Simulation summary

Q: What does r²SCAN give for TaCoAs in Pnma?
A: The Fermi-level density of states g(EF) in the presence of SOC is 0.40 per eV per atom.

Q: What does r²SCAN give for Eu3OsO7 in Cmcm?
A: The Fermi-level density of states g(EF) in the presence of SOC is 0.67 per eV per atom.

Task: estimate the r²SCAN result for Sc5MgIr4 in P4/mmm.
Answer: Fermi-level density of states g(EF) in the presence of SOC 0.37 per eV per atom and cohesive energy including spin-orbit coupling 5.64 eV/atom

Task: estimate the r2SCAN+rVV10 result for FePdTe4 in P2/m.
Answer: Fermi-level density of states g(EF) in the presence of SOC 0.59 per eV per atom

Task: estimate the r²SCAN result for Hf2SeS2 in Immm.
Answer: Fermi-level density of states g(EF) in the presence of SOC 0.39 per eV per atom

Task: estimate the r²SCAN result for KPt4Ge4 in I422.
Answer: Fermi-level density of states g(EF) in the presence of SOC 0.14 per eV per atom

Task: estimate the r²SCAN result for Ac5NpN6 in C2/m.
Answer: Fermi-level density of states g(EF) in the presence of SOC 0.28 per eV per atom

Task: estimate the r²SCAN result for PdPtAl2 in Fm-3m.
Answer: Fermi-level density of states g(EF) in the presence of SOC 0.31 per eV per atom

Q: What does r²SCAN give for Ti2IrN in R-3m?
A: The Fermi-level density of states g(EF) in the presence of SOC is 0.71 per eV per atom and the cohesive energy including spin-orbit coupling is 6.46 eV/atom.

Task: estimate the r²SCAN result for Zr2TiAu in P42/mmc.
Answer: Fermi-level density of states g(EF) in the presence of SOC 0.76 per eV per atom

Q: What does r²SCAN give for SrMgPt2Al2 in P-3m1?
A: The Fermi-level density of states g(EF) in the presence of SOC is 0.42 per eV per atom.

Task: estimate the r²SCAN result for ThTiAsO in P4/nmm.
Answer: Fermi-level density of states g(EF) in the presence of SOC 0.19 per eV per atom

Q: What does r²SCAN give for Pt2AsO6 in P42/mnm?
A: The Fermi-level density of states g(EF) in the presence of SOC is 0.17 per eV per atom.

Task: estimate the r2SCAN+rVV10 result for HgIn2Te2 in P21/m.
Answer: Fermi-level density of states g(EF) in the presence of SOC 0.35 per eV per atom

Q: What does r²SCAN give for LaAuSn2 in P21/m?
A: The Fermi-level density of states g(EF) in the presence of SOC is 0.19 per eV per atom.

Task: estimate the r²SCAN result for Ti6WSn in Amm2.
Answer: Fermi-level density of states g(EF) in the presence of SOC 0.89 per eV per atom

Q: What does r²SCAN give for Mn2RuSn in I-4m2?
A: The Fermi-level density of states g(EF) in the presence of SOC is 0.35 per eV per atom.

Q: What does r²SCAN give for ScZrIrCu in F-43m?
A: The Fermi-level density of states g(EF) in the presence of SOC is 0.72 per eV per atom and the cohesive energy including spin-orbit coupling is 5.63 eV/atom.

Task: estimate the r²SCAN result for ScHfAu6 in Pmm2.
Answer: Fermi-level density of states g(EF) in the presence of SOC 0.34 per eV per atom

Q: What does r2SCAN+rVV10 give for TaPtS5 in Cmcm?
A: The Fermi-level density of states g(EF) in the presence of SOC is 0.19 per eV per atom and the cohesive energy including spin-orbit coupling is 4.78 eV/atom.

Task: estimate the r²SCAN result for Ba4LaPu3O12 in Im-3m.
Answer: Fermi-level density of states g(EF) in the presence of SOC 0.76 per eV per atom

Task: estimate the r²SCAN result for Ba2SrAu3 in P-3m1.
Answer: Fermi-level density of states g(EF) in the presence of SOC 0.72 per eV per atom

Q: What does r²SCAN give for CaYAu2Ga4 in Amm2?
A: The Fermi-level density of states g(EF) in the presence of SOC is 0.22 per eV per atom.

Q: What does r²SCAN give for Au2SnSb in R-3m?
A: The Fermi-level density of states g(EF) in the presence of SOC is 0.45 per eV per atom.

Q: What does r²SCAN give for HfFe4B in P6/mmm?
A: The Fermi-level density of states g(EF) in the presence of SOC is 0.48 per eV per atom and the cohesive energy including spin-orbit coupling is 5.28 eV/atom.

Task: estimate the r²SCAN result for BaZnSn3 in I4mm.
Answer: Fermi-level density of states g(EF) in the presence of SOC 0.34 per eV per atom

Q: What does r²SCAN give for Eu2O2Te in I4/mmm?
A: The Fermi-level density of states g(EF) in the presence of SOC is 1.12 per eV per atom.

Task: estimate the r²SCAN result for BaPtIn6 in P4/mmm.
Answer: Fermi-level density of states g(EF) in the presence of SOC 0.31 per eV per atom

Task: estimate the r2SCAN+rVV10 result for MnTe3 in P21/c.
Answer: Fermi-level density of states g(EF) in the presence of SOC 0.28 per eV per atom

Q: What does r2SCAN+rVV10 give for Sc3Bi2 in P4/m?
A: The Fermi-level density of states g(EF) in the presence of SOC is 0.71 per eV per atom.

Task: estimate the r²SCAN result for Y2Rh2Ir3B4 in Fmmm.
Answer: Fermi-level density of states g(EF) in the presence of SOC 0.31 per eV per atom and cohesive energy including spin-orbit coupling 6.53 eV/atom

Task: estimate the r²SCAN result for Ba4Bi3CuO12 in Im-3m.
Answer: Fermi-level density of states g(EF) in the presence of SOC 0.11 per eV per atom